First-principles data

| Formula | Space group | System | Theory | Remark | Result |
|---|---|---|---|---|---|
| SrSnTeO6 | P312 | Li on Sr's site | r²SCAN with HSE06 band edges | further charges may be stable | ZPL energy for electron capture by the 0 charge state 3.17 eV; lattice relaxation energy for electron capture by the 0 charge state 1.23 eV; free-to-bound emission peak (radiative electron capture, initial q = 0) 1.94 eV; luminescence band width at room temperature for capture of an electron by the defect with charge 0 0.70 eV |
| γ-InSe | - | H at an interstitial site (H<sub>i</sub>) | r²SCAN+rVV10 with HSE06 band edges | - | ZPL energy for electron capture by the 0 charge state 0.83 eV; lattice relaxation energy for electron capture by the 0 charge state 0.13 eV; free-to-bound emission peak (radiative electron capture, initial q = 0) 0.70 eV; luminescence band width at room temperature for capture of an electron by the defect with charge 0 0.19 eV |
| orthorhombic Cu<sub>2</sub>SiS<sub>3</sub> | Cmc2<sub>1</sub>, No. 36 | Si-on-S antisite (SiS), site at 0 0.34 0.84, multiplicity 4, Wyckoff letter a | HSE06 | further charges may be stable | ZPL energy for electron capture by the 0 charge state 1.64 eV; lattice relaxation energy for electron capture by the 0 charge state 0.16 eV; average vibrational quantum for electron capture by a centre of charge 0 46 meV; lower bound on the Huang–Rhys factor S for electron capture in charge state 0 3.6; classical barrier for electron capture by multiphonon emission at a center of charge 0 3.31 eV; free-to-bound emission peak (radiative electron capture, initial q = 0) 1.48 eV |
| Ca5Ga2As6 | Pbam | As vacancy, site 4h at 0.02 0.41 0.5 | r²SCAN with HSE06 band edges | - | ZPL energy for electron capture by the +1 charge state 0.36 eV; classical barrier for electron capture by multiphonon emission at a center of charge +1 0.00 eV |
| cubic Bi<sub>12</sub>SnO<sub>20</sub> | I23, No. 197 | substitutional N impurity at the O site (NO), Wyckoff 8c, x = 0.39, y = 0.39, z = 0.39 | r²SCAN with HSE06 band edges | further charges may be stable | ZPL energy for electron capture by the 0 charge state 2.36 eV; lattice relaxation energy for electron capture by the 0 charge state 0.76 eV; average vibrational quantum for electron capture by a centre of charge 0 44 meV; lower bound on the Huang–Rhys factor S for electron capture in charge state 0 17.4; classical barrier for electron capture by multiphonon emission at a center of charge 0 0.85 eV; free-to-bound emission peak (radiative electron capture, initial q = 0) 1.61 eV |
| monoclinic Zr<sub>5</sub>Ti<sub>7</sub>O<sub>24</sub> | Pc, No. 7 | Ti self-interstitial (Ti<sub>i</sub>) | r²SCAN with HSE06 band edges | - | no-phonon line energy for hole trapping by the defect in charge state +3 3.53 eV; relaxation energy E<sub>rel</sub> (hole capture, initial charge +3) 0.88 eV; mean phonon energy E<sub>ph</sub> for capture of a hole by the +3 charge state 76 meV; S (Huang–Rhys, lower bound) for h⁺ capture at q = +3 11.7; classical barrier for nonradiative hole capture in charge state +3 1.98 eV; peak emission energy E<sub>em</sub> for hole capture at charge +3 (if radiative) 2.65 eV |
| Ca2PdO4 | Pbam | La on Ca's site | r²SCAN with HSE06 band edges | further charges may be stable | no-phonon line energy for hole trapping by the defect in charge state 0 1.71 eV; relaxation energy E<sub>rel</sub> (hole capture, initial charge 0) 0.67 eV; mean phonon energy E<sub>ph</sub> for capture of a hole by the 0 charge state 47 meV; S (Huang–Rhys, lower bound) for h⁺ capture at q = 0 14.2; classical barrier for nonradiative hole capture in charge state 0 0.40 eV; peak emission energy E<sub>em</sub> for hole capture at charge 0 (if radiative) 1.04 eV |
| β-Ga<sub>2</sub>Se<sub>3</sub> | Cc, No. 9 | substitutional Mg impurity at the Ga site (MgGa), site at 0 0.09 0, multiplicity 4, Wyckoff letter a | r²SCAN with HSE06 band edges | further charges may be stable | ZPL energy for electron capture by the 0 charge state 1.57 eV; lattice relaxation energy for electron capture by the 0 charge state 0.27 eV; average vibrational quantum for electron capture by a centre of charge 0 30 meV; lower bound on the Huang–Rhys factor S for electron capture in charge state 0 9.2; classical barrier for electron capture by multiphonon emission at a center of charge 0 1.52 eV; free-to-bound emission peak (radiative electron capture, initial q = 0) 1.29 eV |
| karrooite (MgTi2O5) | Cmcm | Nb on Ti's site | r²SCAN with HSE06 band edges | further charges may be stable | no-phonon line energy for hole trapping by the defect in charge state 0 4.04 eV; relaxation energy E<sub>rel</sub> (hole capture, initial charge 0) 0.52 eV; mean phonon energy E<sub>ph</sub> for capture of a hole by the 0 charge state 81 meV; S (Huang–Rhys, lower bound) for h⁺ capture at q = 0 6.5; classical barrier for nonradiative hole capture in charge state 0 5.94 eV; peak emission energy E<sub>em</sub> for hole capture at charge 0 (if radiative) 3.52 eV |
| monoclinic Sc<sub>2</sub>O<sub>3</sub> | - | substitutional Mn impurity at the Sc site (MnSc), 4i site at (0.47, 0, 0.18) | r²SCAN with HSE06 band edges | further charges may be stable | ZPL energy for electron capture by the +1 charge state 2.70 eV; lattice relaxation energy for electron capture by the +1 charge state 1.30 eV; average vibrational quantum for electron capture by a centre of charge +1 66 meV; lower bound on the Huang–Rhys factor S for electron capture in charge state +1 19.6; classical barrier for electron capture by multiphonon emission at a center of charge +1 0.38 eV; free-to-bound emission peak (radiative electron capture, initial q = +1) 1.41 eV |
| tetragonal K<sub>2</sub>SeBr<sub>6</sub> | P4/mnc, No. 128 | Br self-interstitial (Br<sub>i</sub>) | r²SCAN+rVV10 with HSE06 band edges | - | no-phonon line energy for hole trapping by the defect in charge state -1 2.00 eV; relaxation energy E<sub>rel</sub> (hole capture, initial charge -1) 0.91 eV; peak emission energy E<sub>em</sub> for hole capture at charge -1 (if radiative) 1.09 eV; emission bandwidth at room temperature for hole capture by a center of charge -1 0.51 eV |
| trigonal La<sub>2</sub>O<sub>2</sub>Se | P-3m1, No. 164 | substitutional Mg impurity at the La site (MgLa) | r²SCAN with HSE06 band edges | further charges may be stable | ZPL energy for electron capture by the 0 charge state 2.82 eV; lattice relaxation energy for electron capture by the 0 charge state 0.45 eV; average vibrational quantum for electron capture by a centre of charge 0 30 meV; lower bound on the Huang–Rhys factor S for electron capture in charge state 0 15.3; classical barrier for electron capture by multiphonon emission at a center of charge 0 3.09 eV; free-to-bound emission peak (radiative electron capture, initial q = 0) 2.37 eV |
| orthorhombic Bi<sub>2</sub>O<sub>2</sub>(SeO<sub>4</sub>) | Ccce, No. 68 | Bi self-interstitial (Bi<sub>i</sub>) | r²SCAN with HSE06 band edges | - | no-phonon line energy for hole trapping by the defect in charge state +1 2.39 eV; relaxation energy E<sub>rel</sub> (hole capture, initial charge +1) 0.71 eV; mean phonon energy E<sub>ph</sub> for capture of a hole by the +1 charge state 39 meV; classical barrier for nonradiative hole capture in charge state +1 0.99 eV; peak emission energy E<sub>em</sub> for hole capture at charge +1 (if radiative) 1.68 eV; emission bandwidth at room temperature for hole capture by a center of charge +1 0.49 eV |
| chalcopyrite GaAlP<sub>2</sub> | - | Al vacancy (VAl) | r²SCAN with HSE06 band edges | further charges may be stable | no-phonon line energy for hole trapping by the defect in charge state -2 1.19 eV; relaxation energy E<sub>rel</sub> (hole capture, initial charge -2) 0.17 eV; mean phonon energy E<sub>ph</sub> for capture of a hole by the -2 charge state 26 meV; S (Huang–Rhys, lower bound) for h⁺ capture at q = -2 6.5; classical barrier for nonradiative hole capture in charge state -2 1.51 eV; peak emission energy E<sub>em</sub> for hole capture at charge -2 (if radiative) 1.02 eV |
| orthorhombic GaAl<sub>4</sub>P<sub>5</sub> | Imm2, No. 44 | Ga vacancy (VGa) | r²SCAN with HSE06 band edges | further charges may be stable | ZPL energy for electron capture by the +3 charge state 1.41 eV; lattice relaxation energy for electron capture by the +3 charge state 0.33 eV; average vibrational quantum for electron capture by a centre of charge +3 19 meV; lower bound on the Huang–Rhys factor S for electron capture in charge state +3 17.4; classical barrier for electron capture by multiphonon emission at a center of charge +3 0.90 eV; free-to-bound emission peak (radiative electron capture, initial q = +3) 1.08 eV |
| rhombohedral RbDyO<sub>2</sub> | R-3m, No. 166 | Rb-on-Dy antisite (RbDy) | r²SCAN with HSE06 band edges | further charges may be stable | ZPL energy for electron capture by the -1 charge state 3.41 eV; lattice relaxation energy for electron capture by the -1 charge state 1.01 eV; average vibrational quantum for electron capture by a centre of charge -1 35 meV; lower bound on the Huang–Rhys factor S for electron capture in charge state -1 28.8; classical barrier for electron capture by multiphonon emission at a center of charge -1 1.42 eV; free-to-bound emission peak (radiative electron capture, initial q = -1) 2.40 eV |
| cubic Mg<sub>3</sub>ZnSe<sub>4</sub> | P-43m, No. 215 | Se vacancy (VSe) | r²SCAN+rVV10 with HSE06 band edges | further charges may be stable | no-phonon line energy for hole trapping by the defect in charge state 0 1.75 eV; relaxation energy E<sub>rel</sub> (hole capture, initial charge 0) 1.33 eV; mean phonon energy E<sub>ph</sub> for capture of a hole by the 0 charge state 18 meV; S (Huang–Rhys, lower bound) for h⁺ capture at q = 0 72.2; classical barrier for nonradiative hole capture in charge state 0 0.03 eV |
| orthorhombic BaZrF<sub>6</sub> | Cmme, No. 67 | F self-interstitial (F<sub>i</sub>) | r²SCAN with HSE06 band edges | - | ZPL energy for electron capture by the 0 charge state 6.30 eV; lattice relaxation energy for electron capture by the 0 charge state 2.57 eV; average vibrational quantum for electron capture by a centre of charge 0 54 meV; lower bound on the Huang–Rhys factor S for electron capture in charge state 0 47.4; classical barrier for electron capture by multiphonon emission at a center of charge 0 1.35 eV; free-to-bound emission peak (radiative electron capture, initial q = 0) 3.72 eV |
| orthorhombic MgHf<sub>2</sub>O<sub>5</sub> | Cmcm, No. 63 | substitutional F impurity at the O site (FO), 8f lattice site located at 0, 0.05, 0.11 | r²SCAN with HSE06 band edges | - | no-phonon line energy for hole trapping by the defect in charge state 0 5.46 eV; relaxation energy E<sub>rel</sub> (hole capture, initial charge 0) 1.17 eV; mean phonon energy E<sub>ph</sub> for capture of a hole by the 0 charge state 71 meV; S (Huang–Rhys, lower bound) for h⁺ capture at q = 0 16.4; classical barrier for nonradiative hole capture in charge state 0 3.92 eV; peak emission energy E<sub>em</sub> for hole capture at charge 0 (if radiative) 4.29 eV |
| half-Heusler TiPtGe | F-43m, No. 216 | substitutional N impurity at the Ge site (NGe) | r²SCAN with HSE06 band edges | - | ZPL energy for electron capture by the -1 charge state 0.88 eV; lattice relaxation energy for electron capture by the -1 charge state 0.11 eV; free-to-bound emission peak (radiative electron capture, initial q = -1) 0.77 eV; luminescence band width at room temperature for capture of an electron by the defect with charge -1 0.17 eV |
| zinc-blende AlAs | F-43m | As on Al's site | r²SCAN with HSE06 band edges | - | no-phonon line energy for hole trapping by the defect in charge state 0 1.08 eV; relaxation energy E<sub>rel</sub> (hole capture, initial charge 0) 0.19 eV; mean phonon energy E<sub>ph</sub> for capture of a hole by the 0 charge state 36 meV; S (Huang–Rhys, lower bound) for h⁺ capture at q = 0 5.4; classical barrier for nonradiative hole capture in charge state 0 1.02 eV; peak emission energy E<sub>em</sub> for hole capture at charge 0 (if radiative) 0.89 eV |
| ScTiSbO6 | P-31c | F on O's site | r²SCAN with HSE06 band edges | - | no-phonon line energy for hole trapping by the defect in charge state 0 3.62 eV; relaxation energy E<sub>rel</sub> (hole capture, initial charge 0) 0.90 eV; mean phonon energy E<sub>ph</sub> for capture of a hole by the 0 charge state 74 meV; S (Huang–Rhys, lower bound) for h⁺ capture at q = 0 12.1; classical barrier for nonradiative hole capture in charge state 0 2.07 eV; peak emission energy E<sub>em</sub> for hole capture at charge 0 (if radiative) 2.73 eV |
| 4H-SiC | P63mc | Bi on C's site, site 2b at 1/3 2/3 0.44 | r²SCAN with HSE06 band edges | - | no-phonon line energy for hole trapping by the defect in charge state 0 2.91 eV; relaxation energy E<sub>rel</sub> (hole capture, initial charge 0) 0.20 eV; mean phonon energy E<sub>ph</sub> for capture of a hole by the 0 charge state 74 meV; S (Huang–Rhys, lower bound) for h⁺ capture at q = 0 2.8; classical barrier for nonradiative hole capture in charge state 0 8.97 eV; peak emission energy E<sub>em</sub> for hole capture at charge 0 (if radiative) 2.71 eV |
| β-Y2Si2O7 | C2/m | Al on Si's site | r²SCAN with HSE06 band edges | - | ZPL energy for electron capture by the 0 charge state 5.31 eV; lattice relaxation energy for electron capture by the 0 charge state 1.20 eV; average vibrational quantum for electron capture by a centre of charge 0 62 meV; lower bound on the Huang–Rhys factor S for electron capture in charge state 0 19.4; classical barrier for electron capture by multiphonon emission at a center of charge 0 3.54 eV; free-to-bound emission peak (radiative electron capture, initial q = 0) 4.11 eV |
| Mg3TeO6 | R3 | O vacancy, site 9b at 0.05 0.37 0.28 | r²SCAN with HSE06 band edges | further charges may be stable | ZPL energy for electron capture by the +2 charge state 2.67 eV; lattice relaxation energy for electron capture by the +2 charge state 1.65 eV; average vibrational quantum for electron capture by a centre of charge +2 58 meV; lower bound on the Huang–Rhys factor S for electron capture in charge state +2 28.4; classical barrier for electron capture by multiphonon emission at a center of charge +2 0.16 eV; free-to-bound emission peak (radiative electron capture, initial q = +2) 1.03 eV |
| orthorhombic CdSiAsP | I2<sub>1</sub>2<sub>1</sub>2<sub>1</sub>, No. 24 | As-on-Si antisite (AsSi) | r²SCAN with HSE06 band edges | - | no-phonon line energy for hole trapping by the defect in charge state 0 1.24 eV; relaxation energy E<sub>rel</sub> (hole capture, initial charge 0) 0.20 eV; mean phonon energy E<sub>ph</sub> for capture of a hole by the 0 charge state 32 meV; S (Huang–Rhys, lower bound) for h⁺ capture at q = 0 6.2; classical barrier for nonradiative hole capture in charge state 0 1.35 eV; peak emission energy E<sub>em</sub> for hole capture at charge 0 (if radiative) 1.04 eV |
| rhombohedral CdPdF<sub>6</sub> | R-3, No. 148 | H at an interstitial site (H<sub>i</sub>) | r²SCAN with HSE06 band edges | - | no-phonon line energy for hole trapping by the defect in charge state 0 2.45 eV; relaxation energy E<sub>rel</sub> (hole capture, initial charge 0) 1.19 eV; peak emission energy E<sub>em</sub> for hole capture at charge 0 (if radiative) 1.26 eV; emission bandwidth at room temperature for hole capture by a center of charge 0 0.65 eV |
| triclinic K<sub>4</sub>SnO<sub>4</sub> | P-1, No. 2 | K vacancy (VK), 2i site at (0.26, 0.91, 0.33) | r²SCAN with HSE06 band edges | further charges may be stable | ZPL energy for electron capture by the 0 charge state 2.50 eV; lattice relaxation energy for electron capture by the 0 charge state 1.14 eV; average vibrational quantum for electron capture by a centre of charge 0 43 meV; lower bound on the Huang–Rhys factor S for electron capture in charge state 0 26.3; classical barrier for electron capture by multiphonon emission at a center of charge 0 0.41 eV; free-to-bound emission peak (radiative electron capture, initial q = 0) 1.36 eV |
| antiperovskite Na<sub>3</sub>OCl | - | substitutional S impurity at the Cl site (SCl) | r²SCAN with HSE06 band edges | further charges may be stable | ZPL energy for electron capture by the 0 charge state 2.24 eV; lattice relaxation energy for electron capture by the 0 charge state 1.07 eV; average vibrational quantum for electron capture by a centre of charge 0 29 meV; lower bound on the Huang–Rhys factor S for electron capture in charge state 0 36.8; classical barrier for electron capture by multiphonon emission at a center of charge 0 0.32 eV; free-to-bound emission peak (radiative electron capture, initial q = 0) 1.17 eV |
| Sn(IO3)4 | P-1 | Ga on Sn's site | r²SCAN+rVV10 with HSE06 band edges | - | ZPL energy for electron capture by the 0 charge state 3.42 eV; lattice relaxation energy for electron capture by the 0 charge state 1.31 eV; average vibrational quantum for electron capture by a centre of charge 0 46 meV; lower bound on the Huang–Rhys factor S for electron capture in charge state 0 28.4; classical barrier for electron capture by multiphonon emission at a center of charge 0 0.85 eV; free-to-bound emission peak (radiative electron capture, initial q = 0) 2.11 eV |
| Li3NbO4 | P2/c | Mg on Li's site, site 2e at 0 0.63 0.25 | r²SCAN with HSE06 band edges | - | no-phonon line energy for hole trapping by the defect in charge state 0 4.37 eV; relaxation energy E<sub>rel</sub> (hole capture, initial charge 0) 1.26 eV; mean phonon energy E<sub>ph</sub> for capture of a hole by the 0 charge state 65 meV; S (Huang–Rhys, lower bound) for h⁺ capture at q = 0 19.3; classical barrier for nonradiative hole capture in charge state 0 1.93 eV; peak emission energy E<sub>em</sub> for hole capture at charge 0 (if radiative) 3.11 eV |
| orthorhombic HgCd<sub>3</sub>Se<sub>4</sub> | Pmn2<sub>1</sub>, No. 31 | Hg vacancy (VHg) | r²SCAN+rVV10 with HSE06 band edges | further charges may be stable | ZPL energy for electron capture by the -1 charge state 0.49 eV; lattice relaxation energy for electron capture by the -1 charge state 0.40 eV; average vibrational quantum for electron capture by a centre of charge -1 12 meV; lower bound on the Huang–Rhys factor S for electron capture in charge state -1 32.5; classical barrier for electron capture by multiphonon emission at a center of charge -1 0.00 eV |